Cd3Zn2Se3STe [Cm, #8], +2% uniaxial strain along [010]
functional: CHGNet 0.3.0+D3(BJ) (machine-learned potential)
frequency of the lowest Γ-point optical mode (negative values denote imaginary frequencies): 18.83 cm⁻¹

Fe2NiPb [F-43m, #216]
functional: DFT-HSE06
remark: doubtful: the run may have ended in a false, metastable or unconverged electronic or spin state
frequency of the lowest Γ-point optical mode (negative values denote imaginary frequencies): 148.7 cm⁻¹

Ba3GaO4F [I4/mcm, #140]
functional: SevenNet-l3i5 (machine-learned potential)
frequency of the lowest Γ-point optical mode (negative values denote imaginary frequencies): 24.90 cm⁻¹

ReNiPdSe6 [P312], on the lattice of MnNiPdSe6
functional: r2SCAN+rVV10
frequency of the lowest Γ-point optical mode (negative values denote imaginary frequencies): -71.46 cm⁻¹

YPt3P [P4mm, #99], -3% biaxial strain in the (001) plane
functional: DFT-HSE06
frequency of the lowest Γ-point optical mode (negative values denote imaginary frequencies): 83.83 cm⁻¹

CsAgO2 [C2/c]
functional: DFT-PBEsol
frequency of the lowest Γ-point optical mode (negative values denote imaginary frequencies): 49.31 cm⁻¹
average electronic part of the relative permittivity: 3.867
mean long-wavelength refractive index: 1.966

YVOSe2 [C2/m], at 5 GPa
functional: DFT-r2SCAN
frequency of the lowest Γ-point optical mode (negative values denote imaginary frequencies): 86.20 cm⁻¹

Rb2TeO4 [I4/mmm, #139]
functional: DFT-PBEsol
frequency of the lowest Γ-point optical mode (negative values denote imaginary frequencies): 94.44 cm⁻¹
average electronic part of the relative permittivity: 3.805
mean long-wavelength refractive index: 1.951
birefringence (ne − no): -0.200

InGaS2Se [Cm, #8]
functional: DFT-r2SCAN
frequency of the lowest Γ-point optical mode (negative values denote imaginary frequencies): 38.00 cm⁻¹

InAl3P4 [P3m1, #156]
functional: DFT-HSE06
frequency of the lowest Γ-point optical mode (negative values denote imaginary frequencies): 61.72 cm⁻¹

ε-Mn4N, +1.5% uniaxial strain along [001], other dimensions held
functional: DFT-PBEsol
remark: doubtful
frequency of the lowest Γ-point optical mode (negative values denote imaginary frequencies): 97.90 cm⁻¹

LiPd2Au9 [P-3m1, #164]
functional: DFT-r2SCAN
frequency of the lowest Γ-point optical mode (negative values denote imaginary frequencies): 45.65 cm⁻¹

Ir2Si [P-62m]
functional: DFT-PBEsol
frequency of the lowest Γ-point optical mode (negative values denote imaginary frequencies): -58.71 cm⁻¹

AgHgPS2O2 [C2]
functional: SG4
frequency of the lowest Γ-point optical mode (negative values denote imaginary frequencies): 28.23 cm⁻¹

V3W [Fm-3m, #225]
functional: DFT (LDA)
frequency of the lowest Γ-point optical mode (negative values denote imaginary frequencies): 211.9 cm⁻¹

Ti2Sn [P63/mmc, #194], +3% biaxial strain in the (0001) plane, other dimensions held
functional: HSE12
frequency of the lowest Γ-point optical mode (negative values denote imaginary frequencies): -123.0 cm⁻¹